[LC-ωPBE] YTlSSe [P-6m2], -2.4% uniaxial strain along [0001] (remark: without LO-TO splitting): ω_max(Γ) = 307 cm^-1